Computed values

MgCdTe2 (Cm), Cd vacancy, site 2a at 0.75 0 0.25
functional: r²SCAN+rVV10 with HSE06 band edges
unpaired-electron count n_unp at a net charge of +2: 0.00
unpaired-electron count n_unp at a net charge of -1: 1
unpaired-electron count n_unp at a net charge of -2: 0.00

Ni5V (P-1)
functional: DFT (PBEsol)
electronic density of states near the Fermi level (within about 0.4 eV): 1.118 states/eV per atom